DFT results

## Hf3Zr2CN4 (I4/mmm), (110) facet, film thickness 6.8 Å
PBEsol results
remark: doubtful
mean density of states in a window of roughly ±0.2 eV centred on EF: 0.236 states/eV per atom

## Hg7S2Se2Te3 (R3m)
HSE06 results
atomic volume: 31 A^3/atom

## AgPbAsTe3 (P21/m)
r2SCAN+rVV10 results
principal EFG component Vzz at the Ag site: -2.18 ×10²¹ V/m²
(Vxx − Vyy)/Vzz at the Ag site: 0.56
principal EFG component Vzz at the Pb site: 18.5 ×10²¹ V/m²
(Vxx − Vyy)/Vzz at the Pb site: 0.10
principal EFG component Vzz at the As site: -4.34 ×10²¹ V/m²
(Vxx − Vyy)/Vzz at the As site: 0.60

## Fr2LiAmBr6 (Fm-3m)
r2SCAN+rVV10 results
mean net atomic charge of Fr from Bader analysis: 0.87 e
mean net atomic charge of Li from Bader analysis: 0.91 e
mean net atomic charge of Am from Bader analysis: 1.87 e
mean net atomic charge of Br from Bader analysis: -0.75 e

## Sr2B5O9Cl (Pnn2)
r²SCAN results
modulus of elasticity in shear: 50.7 GPa
Young modulus: 124 GPa
Poisson ratio: 0.22
mass per unit volume: 3.23 g/cm^3
bulk modulus (K): 71.7 GPa
AU: 1.0

## PaNbMoO6 (P-31c)
r2SCAN+U results
principal EFG component Vzz at the Nb site: 6.92 ×10²¹ V/m²
(Vxx − Vyy)/Vzz at the Nb site: 0.44
Nb quadrupolar coupling constant CQ (absolute value): 53.5 MHz
highest-frequency Nb NQR line: 8.78 MHz
principal EFG component Vzz at the Mo site: -3.62 ×10²¹ V/m²
(Vxx − Vyy)/Vzz at the Mo site: 0.60

## Cu2CrO4 (I41/amd)
r2SCAN+U results
Cr quadrupolar coupling constant CQ (absolute value): 4.94 MHz
highest-frequency Cr NQR line: 2.47 MHz
principal EFG component Vzz at the O site: 5.79 ×10²¹ V/m²
(Vxx − Vyy)/Vzz at the O site: 0.89
O quadrupolar coupling constant CQ (absolute value): 3.58 MHz
highest-frequency O NQR line: 0.964 MHz

## BaNi4O8 (R-3m)
HSE06 results
theoretical Eg^dir: 1.61 eV